First-principles data

Calculations on Cs₂LiBiCl₆ (space group Fm-3m) (lattice parameters set to Cs₂LiYCl₆ values) with HSE06@PBE yield a theoretical band gap of 4.51 eV.
Calculations on Na₂FeF₅ (space group C2/c) with HSE06 hybrid DFT yield a theoretical band gap of 4.98 eV.